First-principles data

With r2SCAN, we obtain for Rh3Fr2O4 [#69] a V/N of 22.1 Å3/atom.
With HSE06, we obtain for the (100) Ni2CoW surface [#139] (5.2 Å film) a net magnetization of 0.40 Bohr magnetons per atom.
With mBEEF, we obtain for Sn8NiCoPd2 [#139] a calculated band gap of 0.00 eV.
Calculations on CaSrBa2Se4 [#10] with r2SCAN+rVV10 shifted to the HSE06 gap yield a direct optical absorption onset E_onset at 1 μm⁻¹ of 3.22 eV, a calculated E_onset − Eg of 0.46 eV, a direct optical absorption onset E_onset at 10 μm⁻¹ of 3.44 eV, a linear absorption coefficient (direct transitions, 589 nm) of 0.00 per μm and a η_max of an ideal 0.5 μm thick solar cell (direct transitions only) of 2.5 %.
With r2SCAN+rVV10, we obtain for the P4/mmm NbRu(101)/I4/mmm Sr2TiO4(001) interface a shortest interatomic distance across the interface of 1.95 Å and an interfacial dipole energy of 3.29 eV.
Calculations on GeBaSiOx glass (Ge:Ba:Si = 39:37:24) with r2SCAN+rVV10 (remark: a learned potential made the glass; this method failed its lab check; its conductivities tend to be low) yield an Allen–Feldman κ at 100 K of 0.306 W m⁻¹ K⁻¹, an Allen–Feldman κ at 150 K of 0.372 W m⁻¹ K⁻¹, an Allen–Feldman κ at 200 K of 0.411 W m⁻¹ K⁻¹, an Allen–Feldman κ at 250 K of 0.437 W m⁻¹ K⁻¹, an Allen–Feldman κ at 400 K of 0.480 W m⁻¹ K⁻¹ and an Allen–Feldman κ at 500 K of 0.495 W m⁻¹ K⁻¹.
Calculations on GaSiF5 [#71] with r2SCAN (remark: has imaginary modes; without LO-TO splitting) yield a highest phonon wavenumber at q = 0 (without LO–TO splitting) of 806 1/cm.
With PBEsol, we obtain for Al7P2As3Sb2 [#160] (-3% biaxial strain in the (10-10) plane) an E_strain of 18.73 meV/atom and a ⟨σ∥⟩ (tension positive) of -4.171 GPa.